DFT results

| Compound | Symmetry | Method | Density of states within about 0.2 eV of the Fermi level [states/eV per atom] |
|---|---|---|---|
| Pb$_{4}$N$_{2}$HCl | R-3m | LDA | 0.182 |